Calculated properties

| compound | symmetry | system | functional | remark | maximum PF/τ at 300 K [×10¹⁰ W/(m K² s)] | maximum PF/τ at 600 K [×10¹⁰ W/(m K² s)] | maximum PF/τ at 900 K [×10¹⁰ W/(m K² s)] |
|---|---|---|---|---|---|---|---|
| orthorhombic Cd3BeO4 | Pmn21, orthorhombic | holes | r²SCAN+SOC | The undoped crystal's own electrons and holes change the coefficient by 10 μV/K or more up to 10¹⁹ per cm³ at 900 K, and the second set's often at heavier doping and lower temperature too. Those values, of which some even have their sign reversed, hang on the gap, and on giving electrons and holes the same relaxation time. r2SCAN usually makes a gap too narrow. HSE06 gives these bands a gap of 1.84 eV | 13 | 28 | 34 |